Simulation summary

scheelite-type SrMoO₄ (space group #88)
functional: r2SCAN
electronic permittivity by r2SCAN: 3.46

Mg₃Si₄O₁₀(O₂) (space group #9)
functional: r2SCAN
electronic permittivity by r2SCAN: 2.43

Pb₂O₃ (space group #14)
functional: r2SCAN
electronic permittivity by r2SCAN: 6.52

monoclinic Ga2S3 (space group Cc)
functional: r2SCAN
electronic permittivity by r2SCAN: 5.46
experimental value: Ga2S3 (γ, F-43m): electronic permittivity = 5.8 (298 K, infrared reflectivity)